DFT results

Calculations on Au₂Al₂STeSe₂ (space group C2) with DFT (PBEsol) yield a calculated Eg of 1.2 eV.
With HSE06 hybrid DFT, we obtain for LaAg₅ (space group F4̄3m) a calculated Eg of 0.0 eV.
With GW (G₀W₀@r²SCAN), we obtain for CsNiPO4·6H2O (space group F-43m) a calculated Eg of 7.0 eV.
With DSH, we obtain for SrMg₂Sb₂O₈ (space group P3̄) a calculated Eg of 6.3 eV.
Calculations on Nb₈Pd (space group I4/mmm) with BLYP yield a calculated Eg of 0.0 eV.
Calculations on Fe₆ZnGe (space group P6̄m2) with r2SCAN meta-GGA yield a calculated Eg of 0.0 eV.
With r2SCAN meta-GGA, we obtain for CaMgCu (space group P6̄2m) a calculated Eg of 0.0 eV.
Calculations on Pd₆CuAu (space group P4/mmm) with r2SCAN meta-GGA yield a calculated Eg of 0.0 eV.
Calculations on Y2ScAlS6 (space group R3) with HSE06 hybrid DFT yield a calculated Eg of 2.9 eV.
Calculations on CsH₅P₂O₈ (space group P1̄) (+3% (100) biaxial strain, out-of-plane dimension fixed) with DFT (PBEsol) yield a calculated Eg of 5.4 eV.
With HSE06 hybrid DFT, we obtain for FrLaS2 (space group P63/mmc) a calculated Eg of 3.3 eV.
With DSH, we obtain for Mg3ZnSeTe3 (space group Cm) a calculated Eg of 3.1 eV.